r2SCAN predicts that a self-trapped electron in Mo3Bi10O24 in No. 5 has a trapping energy E_trap of 0.82 eV, a level position below the CBM of 1.80 eV and a lattice distortion energy of 0.98 eV.
r2SCAN predicts that S in place of As at the interface of Au(001) on GaAs(001) (1.56×10¹⁴ per cm²) (remark: a lone dopant may differ; an idealized interface; this method failed its lab check on Si and Ge) has an electron barrier height of 0.29 eV and a p-type Schottky barrier height of 0.67 eV.